DFT results

Q: What does DFT-r2SCAN give for AlGa₃PSb₃ (Cm, monoclinic) ((010) plane strained biaxially by +1%)?
A: The longest distance from Ga to its first shell of neighbours is 2.717 Å and the strain normal to the (010) plane is -0.522 %.